DFT results

According to r2SCAN+rVV10, I41/amd Mo2N(001) on Pnma SrZrO3(010) (remark: this method failed a lab check: work of separation) has a work of separation of 2.56 J/m². At the r2SCAN+rVV10 level, SrBaTe2 [R-3m] shows a highest phonon frequency of 157 cm-1, a highest longitudinal phonon frequency at gamma of 157 cm-1, a mean phonon frequency of 90 cm-1, a Debye temperature of the mean phonon frequency of 172 K, a widest phonon gap of 0 cm-1 and a zero point energy of 16.7 meV/atom. At the r2SCAN level, FeIn2SnO6 [R-3] (spins alternating (10-10) planes) shows a volume of 12.5 Å³/atom. According to PET-OMAD-S (machine-learned potential), LuCuSn [P63/mmc] has a lowest optical phonon at the zone centre (negative if imaginary) of -102.6 cm⁻¹. At the MS2 level, Sn2InSb [I-42d] shows a volume of 36.2 Å³/atom. At the r2SCAN level, SnLiCsO3 [P2_1/m] shows a calculated least direct gap with spin-orbit coupling of 3.29 eV. According to r2SCAN+rVV10 with HSE06 band edges, a vacancy on the O sublattice (V(O)) in C4H4BrN2NaO3 [C2/c] (8f (0.15, 0.12, 0.37), at equilibrium with the competing phases the host would decompose into) (remark: further charges may be stable) has a formation energy with Fermi level in mid gap of 2.23 eV. According to LDA, P at the C position (P(C)) in AlGaTa4C2 [P-6m2] (sublattice concentration 1/8) (remark: doubtful: it includes the strain energy of another functional's geometry) has a substitution energy of 2.25 eV. According to strained cells' stresses (r2SCAN+rVV10), FeSbSe [P21/c] has a longitudinal modulus, as AMSET was given it of 248 GPa. According to r2SCAN, Ba3Au4Ge2 [C2/m] has a permittivity at 633 nm (ε1) of -4.4 and a permittivity at 633 nm (ε2) of 16. According to r2SCAN, the 99Ru Mössbauer spectrum of Tm2Ru2O7 [Fd-3m] has an isomer shift against Ru metal (Ru) of -0.23 mm/s, a quadrupole coupling (Ru) of -1.14 mm/s, a field gradient Vzz (Ru) of -14.8 ×10²¹ V/m² and a field gradient's asymmetry (Ru) of 0.05. According to r2SCAN, Mg5Al [P1] has a field gradient Vzz (Al) of 0.63 ×10²¹ V/m², a field gradient's asymmetry (Al) of 0.80, a quadrupole coupling size (Al) of 2.25 MHz and a highest NQR line (Al) of 0.615 MHz. At the HSE06 + spin-orbit coupling level, the GaP0.5625As0.4375/AlP interface on a (001) In0.1875Al0.8125P substrate shows an electron barrier from the first layer into the second of -0.698 eV, a hole barrier from the first layer into the second of 0.799 eV, a calculated first layer's gap of 2.00 eV and a calculated second layer's gap of 2.10 eV. At the r2SCAN level, CoFe [P6_3/mmc] shows a density of 8.25 g/cm³, an energy above competing phases of 271 meV/atom, a cohesive energy of 4.64 eV/atom and a states at Fermi level of 0.41 per eV per atom. As measured, CoFe (wairauite, Pm-3m) has a density of 8.23 g/cm³ (calculated from X-ray cell). At the r2SCAN level, TaTlO4 [P2/c] shows an electron density of states mass of 0.97 m_e, an effective density of conduction states at 300 K of 2.4e+19 per cm³, a distance to the next conduction band of 0.44 eV, a hole mass of 1.7 m_e, a hole density of states mass of 3.8 m_e and an effective density of valence states at 300 K of 1.9e+20 per cm³. According to r2SCAN+rVV10, C13H10Cl2N2PtS [P-1] has an electron mass (at 10° from [10−1]) of 14 m_e.